Simulation summary

In3GaAl2N6 (P3m1) (-2.4% biaxial strain in the (0001) plane) was studied in PET-OMAD-S (machine-learned potential), where its wavenumber of the lowest-lying optical phonon at the Brillouin zone centre (negative if imaginary) equals 49.65 cm-1. intermetallic NbRuPtCu (Pmmm, no. 47) was studied in r2SCAN meta-GGA, where its ρλ figure of merit along the worst transport axis equals 26.2 ×10⁻¹⁶ Ω m². Within r²SCAN+D3(BJ)+SOC, arsenic incorporated on the selenium sublattice in stannite Cu2ZnGeSe4 (substituted fraction x = 1/16) (remark: doubtful: it includes the strain energy of another functional's geometry) is found to have an energy of substitution of 0.92 eV. Within r2SCAN meta-GGA, Cu2HgSiS4 (I-42m, no. 121) is found to have an electronic dielectric constant of 8.34, an ionic part of the relative permittivity of 4.70, a RI of 2.89, an optical birefringence of 0.149, a below-gap reflectance of 0.236 and an electronic polarizability of 26.0 Å³ per formula unit. Within r2SCAN meta-GGA, Pd2Ag5Au5 (C2/m) is found to have a first-neighbor distance r(Pd–Au) of 2.82 angstrom, a first-neighbor distance r(Pd–Ag) of 2.83 angstrom, a nearest-neighbour Au–Au distance of 2.84 angstrom and a first-neighbor distance r(Ag–Au) of 2.85 angstrom. Within r²SCAN+rVV10, platinum incorporated on the zinc sublattice in ilmenite-type ZnSiO3 (R-3, no. 148) (dopant: Pt, 12.5%) is found to have a net spin magnetic moment per cell of 2 Bohr magnetons and a maximum spin magnetic moment on a single atom of 1.284 Bohr magnetons. the barium manganese titanium oxide Ba4Mn3TiO12 (R-3m, no. 166) was studied in r²SCAN+U, where its one-dimensional r.m.s. amplitude of vibration of barium atoms at 0 K equals 0.035 angstrom, its one-dimensional r.m.s. amplitude of vibration of manganese atoms at 0 K equals 0.035 angstrom, its one-dimensional r.m.s. amplitude of vibration of titanium atoms at 0 K equals 0.040 angstrom and its one-dimensional r.m.s. amplitude of vibration of oxygen atoms at 0 K equals 0.056 angstrom. Im-3m Ta(100) on a P21/c GeS2(001) substrate was studied in r²SCAN+rVV10 with HSE06 band edges (remark: this method failed a lab check: a barrier's change between two metals on one substrate), where its Schottky barrier height for electrons equals 2.05 eV and its Schottky barrier height for holes equals 1.41 eV. Ag2SnTeSe2 (Cmc21, no. 36) was studied in r²SCAN+rVV10, where its cell volume per atom equals 29.2 Å^3/atom. Within r2SCAN meta-GGA, intermetallic Nb5MoRu2 (I4/mmm, no. 139) is found to have a ρλ figure of merit along the worst transport axis of 11.6 ×10⁻¹⁶ Ω m². Within HSE06 hybrid DFT, F on O's site next to a vacancy of O in HfSiO4 (I41/amd) (remark: the host may rearrange around F_O(-1)) is found to have a pair binding energy (energy released on pairing) for F_O^{-} + V_O^{0} ⇌ (F_O–V_O)^{-} of 0.19 eV, a pair binding energy (energy released on pairing) for F_O^{-} + V_O^{-} ⇌ (F_O–V_O)^{2-} of 0.37 eV and a pair binding energy (energy released on pairing) for F_O^{-} + V_O^{2-} ⇌ (F_O–V_O)^{3-} of -0.07 eV. Ba4Ti11O26 (P1) was studied in HSE06 hybrid DFT, where its computed band-gap energy (incl. SOC) equals 4.45 eV. SrCu4Au3O12 (Im-3) was studied in r2SCAN meta-GGA, where its B0 equals 183 GPa. intermetallic Pr5Sn3 (I4/mcm, no. 140) was studied in r2SCAN meta-GGA, where its avg. Bader charge (Pr) equals 1.10 e and its avg. Bader charge (Sn) equals -1.84 e. Within r2SCAN meta-GGA, the (201) surface of MnFeNi2B3 (Pnma) is found to have an E_surf of 2.57 J m⁻². Pna21 ZnCl2(010) on P63/mmc InGaO3(10-10) was studied in r²SCAN+rVV10, where its work of separation (WoS) equals 0.71 J m⁻², its shortest distance across the interface equals 1.92 angstrom and its dipole potential step across the interface equals 0.50 eV.